Simulation summary

## BaSe2 in C2/c
r2SCAN results
rms displacement along one axis (Se, 0 K): 5.0 pm
rms displacement along one axis (Se, 300 K): 13.4 pm
rms displacement along one axis (Ba, 0 K): 4.2 pm
rms displacement along one axis (Ba, 300 K): 12.5 pm

## HgCdMg2Se4 in #8
PBEsol results
volume: 27.3 Å³/atom

## Ti4TaC4 in I4/m
r2SCAN results
permittivity at 633 nm (ε1): 2.6
permittivity at 633 nm (ε2): 23

## Zn3Ni in #139
HISS results
volume: 12.8 Å³/atom

## InAu4CuMg2 in #166
r2SCAN results
states at Fermi level with spin-orbit coupling: 0.26 per eV per atom

## KCmS2 in R-3m
r2SCAN+rVV10 results
volume: 26.6 Å³/atom

## CaF2 in Fm-3m, vacancy of Ca next to a vacancy of Ca
r2SCAN results
remark: v_Ca–v_Ca(-4) may not be converged
binding energy (positive if they attract) (v_Ca(-2) + v_Ca(-2) → v_Ca–v_Ca(-4)): -2.19 eV

## Al3CuAs2Se2 in #115
r2SCAN results
electron mass (in the ab plane): 0.31 m_e
electron mass (along c): 2.5 m_e

## MnCoS2 in P-4m2, sheet, 1 layer
rev-vdW-DF2 results
cleavage energy: 0.38 J/m2

## CoPtGe2 in P21/m
r2SCAN results
nearest neighbours (Co–Ge): 2.31 Å
nearest neighbours (Pt–Ge): 2.50 Å

## Ni12Dy2As7 in #174
r2SCAN results
bulk modulus: 161 GPa

## In2AlAs2Sb in I-4m2, at 1.5 GPa
r2SCAN results
lowest optical phonon at the zone centre (negative if imaginary): 41.98 cm⁻¹
mean lattice thermal conductivity at 300 K: 11.11 W/(m K)
lattice thermal conductivity across the c axis at 300 K: 13.00 W/(m K)
mean lattice thermal conductivity at 300 K with a single isotope of each element: 11.14 W/(m K)